DFT results

| compound | symmetry | system | method | remark | result |
|---|---|---|---|---|---|
| tetragonal Al3N2P | No. 119 | - | PBEsol | - | lowest q = 0 optical phonon frequency ν_opt (minus sign if imaginary) 172.4 cm⁻¹ |
| La2Ir4Ge3As | P-4m2 | - | r2SCAN | - | color coordinate L* 73; CIELAB a* (+ red, − green) 1; b* (CIELAB color) 2; chroma C* 2 |
| orthorhombic TaCoPd | No. 63 | - | r2SCAN | - | mean net atomic charge of Ta from Bader analysis 1.23 e; mean net atomic charge of Co from Bader analysis -0.64 e; mean net atomic charge of Pd from Bader analysis -0.59 e |
| monoclinic Na2Rh2NpS6 | No. 12 | - | r2SCAN | - | per-atom electron population of the occupied Rh(4d) states 7.8; centre of gravity of the occupied Rh 4d states with respect to the top of the valence band -2.64 eV; per-atom electron population of the occupied Np(6d) states 2.4; per-atom electron population of the occupied Np(5f) states 4.0; centre of gravity of the occupied Np 5f states with respect to the top of the valence band -0.51 eV; per-atom electron population of the occupied S(3p) states 4.5 |
| tetragonal LiTlTe2 | No. 122 | - | r2SCAN+rVV10 shifted to the HSE06 gap | - | theoretical absorption edge offset above Eg 0.05 eV; lowest photon energy with direct absorption coefficient α_dir ≥ 10 μm⁻¹ 1.96 eV; direct optical absorption coefficient α at λ = 589 nm 17 per μm; maximum theoretical PV efficiency for a 0.5-micrometer-thick absorber (direct absorption only) 31.2 % |
| triclinic ordered Ba2.5Ca0.5Ir2O9 | No. 1 | - | r2SCAN | - | V/N 14.5 Å^3/atom |
| tetragonal CaCrMnP2 | No. 119 | biaxial ε∥ = +1.5%, (100) plane | PBEsol | - | total magnetic moment per atom 0.61 μ_B/atom |
| rhombohedral Hf2BTe | No. 166 | - | r2SCAN | - | volume-normalized absorption cross section of a small nanosphere in water (400–700 nm) 13 μm²/μm³; volume-normalized absorption cross section of a small nanosphere in water (700–1350 nm) 8.0 μm²/μm³ |
| monoclinic SrCa7Mn5Ti3O24 | No. 8 | - | r2SCAN+U | - | hole eff. mass (b direction) 1.1 m_e; hole mass along the a-axis 1.3 m_e |
| monoclinic Cs2Mg3SnP4(001) slab | No. 8 | - | r2SCAN+rVV10 | may be polar | surface formation energy 0.51 J/m² |
| trigonal BiB2O4F | No. 145 | 300 K | r2SCAN | - | 50% thermal conductivity accumulation frequency at 100 nm grain size 55 cm⁻¹; 90% thermal conductivity accumulation frequency at 100 nm grain size 478 cm⁻¹ |
| orthorhombic CoPS | No. 31 | - | PET-OMat-S (machine-learned potential) | - | bulk modulus B0 145 GPa |
| tetragonal CoMnCrO4 | No. 91 | 600 K | r2SCAN+U | - | 50% thermal conductivity accumulation frequency at 100 nm grain size 108 cm⁻¹; 90% thermal conductivity accumulation frequency at 100 nm grain size 290 cm⁻¹ |
| trigonal InSiS3 | No. 162 | - | r2SCAN with spin–orbit coupling | - | S_undoped(900 K) -597 uV/K |
| Pd2Cu2Sn | I4mm | - | LDA | - | heat of formation -0.18 eV per atom |
| rhombohedral BiMg2MnO6 | No. 146 | - | r2SCAN+U | - | Bi phonon band center 121 cm⁻¹; Mg phonon band center 327 cm⁻¹; Mn phonon band center 317 cm⁻¹; O phonon band center 414 cm⁻¹ |